Calculated properties

Q: What does PBEsol give for IrRu2W (space group Ama2)?
A: The bulk modulus is 359 GPa.